| Compound | Space group | System | Functional | Remark | Result | experimental value |
|---|---|---|---|---|---|---|
| Cd1 Cl6 Hf1 | P-31c | - | r2SCAN+rVV10 | - | exfoliation energy 11.1 meV/Å²; exfoliation energy 50 meV/atom; layer ionisation energy 8.34 eV | - |
| Zn3Au4Sn | Im-3m | - | DFT (PBEsol) | - | lowest optical phonon at the zone centre (negative if imaginary) -39.97 cm⁻¹ | - |
| Ga2 La3 Zn3 | Cmcm | - | r2SCAN meta-GGA | - | states at the Fermi level per eV per atom of its element (La 5d) 0.92; states at the Fermi level per eV per atom of its element (La 4f) 0.10; states at the Fermi level per eV per atom of its element (Zn 3d) 0.012; states at the Fermi level per eV per atom of its element (Ga 4s) 0.014; states at the Fermi level per eV per atom of its element (Ga 4p) 0.40 | - |
| Au3 Bi1 | R-3m | - | r2SCAN meta-GGA | - | states at Fermi level with spin-orbit coupling 0.39 per eV per atom | - |
| Co3Rh2Ga8 | Cmmm | - | r2SCAN meta-GGA | - | volume 14.5 Å³ per atom | - |
| PtAuAl4 | P4/mmm | - | PBEsol with spin–orbit coupling | - | resistivity at 300 K 7.9 μΩ cm | - |
| amorphous S0.58Sb0.24Ge0.18 | - | - | r2SCAN+rVV10 | a learned potential made the glass | harmonic heat capacity (500 K) 0.396 J/(g K); harmonic heat capacity (600 K) 0.400 J/(g K) | - |
| Se3 Zr1 | P2_1/m | structure relaxed with r2SCAN+rVV10 | HLE17 | - | calculated band gap 0.71 eV | optical gap = 1.25 eV (Se3 Zr1 type) |
| amorphous Ge36Ga13Te40.8Se10.2 | - | - | HSE06 hybrid DFT | a learned potential made the glass | calculated gap without tail states 1.526 eV | - |
| Cu3 Nb1 S2 Se2 | Cmm2 | vacancy on the niobium sublattice | HSE06 hybrid DFT | further charges may be stable | transition level above valence band (0/-1) 0.77 eV; transition level below conduction band (0/-1) 1.55 eV; transition level above valence band (-1/-2) 1.52 eV; transition level below conduction band (-1/-2) 0.80 eV | - |
| BeCr2O4 | Pnma | at 600 K | r2SCAN+U | - | cubic forces at classical thermal displacements percent of harmonic 19; four phonon percent of heat carrying phonons scattering 4; tunnelling percent of conductivity 3 | - |
| chalcopyrite CuGaSe2 | I-42d | -0.5% biaxial strain in the (100) plane | HSE06 hybrid DFT | - | lowest optical phonon at the zone centre (negative if imaginary) 63.30 cm⁻¹ | - |
| ordered Mg2Hf0.875Zr0.125O4 (001) surface | C2/m | - | r2SCAN meta-GGA | - | surface energy 0.83 J/m² | - |
| Sr8Ti8N15 | P-4m2 | - | r2SCAN meta-GGA | - | net magnetic moment 0.00 μB per atom | - |
| Ba2 O6 Re1 Sr1 | R-3 | - | r2SCAN shifted to the HSE06 gap | - | refractive index at 589 nm (across c) 0.35; refractive index at 589 nm (along c) 0.02 | - |
| Au1 Hf1 Pd1 Pt1 | I-4m2 | - | PBEsol with spin–orbit coupling | - | plasma energy 4.6 eV; root mean square Fermi speed 0.67 ×10⁶ m/s; states of both spins at Fermi level 0.29 per eV per atom; electron phonon coupling lambda 0.16; transport electron phonon coupling 0.17; phonon energy below which half of the transport coupling lies 14 meV | - |
| Pt1 Y1 Zn4 | Cmcm | - | r2SCAN meta-GGA | - | reflectance (450 nm) 57 %; reflectance (550 nm) 69 %; reflectance (633 nm) 73 %; reflectance (650 nm) 74 % | - |
| CdAs2 | Pna21 | at 300 K | r2SCAN+rVV10 | - | frequency below which heat is carried (50%) 26 cm-1; frequency below which heat is carried (90%) 78 cm-1 | - |
| CsSrAs | P4/nmm | - | DFT (PBEsol) | - | volume 39.8 Å³ per atom | - |
| Mg1 O7 P2 V1 | P-1 | - | r2SCAN+U | - | electrons per atom (filled shells, V 3d) 3.4; band centre from the valence band top (filled shells, V 3d) -0.69 eV; electrons per atom (filled shells, P 3p) 0.9; band centre from the valence band top (filled shells, P 3p) -7.95 eV; electrons per atom (filled shells, O 2p) 4.9; band centre from the valence band top (filled shells, O 2p) -5.70 eV | - |
| Ca1 F2 | Pnma | sulfur-on-fluorine substitution, 4c site at fractional coordinates (0.48, 0.25, 0.84), growth optimized for forming this defect | r2SCAN with HSE06 band edges | further charges may be stable | formation energy with Fermi level at valence band top (charge +3) -5.46 eV; formation energy with Fermi level at valence band top (charge +2) -3.06 eV; formation energy with Fermi level at valence band top (charge 0) 2.94 eV; formation energy with Fermi level at valence band top (charge -1) 7.59 eV | - |
| F5 Hf1 Rb1 (010) surface | Cmce | - | r2SCAN meta-GGA | - | surface energy 0.33 J/m² | - |
| Au1 Cu2 Ge1 Te4 | I-42m | - | r2SCAN+rVV10 | - | formation energy -0.08 eV per atom | - |
| PuTl3 | Pm-3m | - | r2SCAN meta-GGA | - | formation energy -0.17 eV per atom | - |